Computed values

According to evGW0@r²SCAN, BeZn₅S₄Te₂ (R3, #146) has a computed minimum direct band gap of 2.595 eV and an optical transition energy (median) of 6.915 eV.

At the r²SCAN+rVV10 level, Rb3NaAu2Bi2 (Pm) shows an E above hull of 24 meV atom⁻¹, a cohesive energy of the solid of 2.49 eV per atom, a density ρ of 6.43 g cm⁻³ and a formation energy with SOC of -0.422 eV per atom.

According to DFT-PBEsol, the MnFe₂F₈ (101) surface (I-42m, #121) (8.7 Å thick film) (remark: not the ground state) has an electron work function of 6.8 eV.

At the r²SCAN+U level, BiCoO(AsO₄) (P-1, #2) shows a Neel temperature of 11 K, a mean-field critical temperature of 17 K, a Curie–Weiss temperature of -16 K, a magnon band width of 3.1 meV, a maximum magnon velocity of 2.0 km s⁻¹ and a spin-wave velocity along the slowest direction of 0.50 km s⁻¹.

According to DFT-r2SCAN, the (121) surface of LiSrIn4 (Immm) (remark: perhaps lowered by a distortion) has a specific surface energy of 0.6 J m-2.

At the DFT-r2SCAN level, Hf₂Fe₂Ir₂AlGa (P-4m2, #115) (1/1 SL) shows an E_form of -0.7 eV per atom.

At the DFT-r2SCAN level, the (Fe_Si + Si_Fe) defect complex in ScFeSi (Pnma, #62) (charge: 0) shows a formation energy of a pair of neighbouring anti-site defects of 2.07 eV.

At the DFT-HSE06 level, YbFeF₆ (R-3, #148) shows a magnitude of the largest Fe magnetic moment within atomic spheres of 4.15 μ_B and a magnitude of the largest Yb magnetic moment within atomic spheres of 0.98 μ_B.